Computed values

* Pb2Hg2ZnTe5 (I-4m2): MACE-MPA-0 (machine-learned potential) unit-cell volume 803.6 Å³, number of atoms in the cell 20
* SbGaP₂ (#115): PBE cell volume V (4 atoms) 101.8 Å³, volume per atom 25.46 Å³
* Al₇P₂AsSb₄ (#160): PBEsol conventional cell volume (hexagonal axes, 42 atoms) 1080 Å³
* Ta6V7 (R-3m): BEEF-vdW cell volume (hexagonal axes) 617.0 Å³, number of formula units Z 3, volume per atom 15.82 Å³
* SiGe₉ (#119): GFN1-xTB (tight binding) conventional cell volume 482.3 Å³, number of atoms in the cell 20, volume per atom 24.12 Å³
* RbMo₃S₃ (#176): r2SCAN unit-cell volume (Z = 2) 317.2 Å³
* Tb₂GdNi₉In₆ (#189): PBE+U unit cell volume 316.4 Å³, number of atoms in the cell 18, volume per atom 17.58 Å³
* MgSc₂Ni (#123): PBEsol cell volume V 76.84 Å³, number of atoms in the cell 4
* MoSi2-type HfPd₂: r2SCAN conventional cell volume (6 atoms) 101.0 Å³, volume per atom 16.83 Å³
* YAg₃Se₃ (#148): r2SCAN+rVV10 unit-cell volume (hexagonal axes, 42 atoms) 977.3 Å³
* W₂AlC (#194): AM05 conventional cell volume (8 atoms) 103.8 Å³
* RbK₂H₂F (#139): SevenNet-0 (machine-learned potential) conventional cell volume (Z = 2) 271.1 Å³
* In₂Al₂SSe₃ (#6): PET-MAD-S 1.6+D3(BJ) (machine-learned potential) cell volume V (8 atoms) 208.2 Å³, volume per atom 26.02 Å³
* Rb2Zn2OSeS (Cm): PBEsol cell volume (14 atoms) 314.7 Å³, volume per atom 22.48 Å³
* YGe₃O₆H₃ (#160): MACE-MPA-0 (machine-learned potential) unit cell volume (hexagonal axes, Z = 3) 603.8 Å³
* FeCr2O4 (Fd-3m): r2SCAN conventional cell volume 582.4 Å³, number of atoms in the cell 56
* CBr2OS (P21/c): HSE06+D3(BJ) unit cell volume (20 atoms) 481.1 Å³
* WMoSi₄ (#123): r2SCAN volume of the conventional unit cell 80.28 Å³, number of formula units Z 1
* HfTa2NbC4 (R3m): PBEsol volume of the unit cell (hexagonal axes, 24 atoms) 270.0 Å³
* AlScPt2Ga2 (P-3m1): PBEsol cell volume (Z = 1) 95.26 Å³
* MgSrCaFeO6 (F-43m): PET-OMat-S (machine-learned potential) unit-cell volume 518.2 Å³, number of atoms in the cell 40
* Li₂MgCl₄ (#65): HSE06 cell volume V (14 atoms) 275.3 Å³
* PtBiS (#198): LAK unit cell volume (12 atoms) 275.6 Å³
* Fe₅Co₃ (#127): r2SCAN cell volume 364.5 Å³, number of atoms in the cell 32